Computed values

Calculations on NbCo₂Zn in Fm3̄m with TM yield a cell volume (16 atoms) of 201.6 Å³.
Calculations on HfZrW₄ in F4̄3m with SevenNet-l3i5 (machine-learned potential) yield a unit-cell volume of 447.4 Å³ and a number of formula units Z of 4.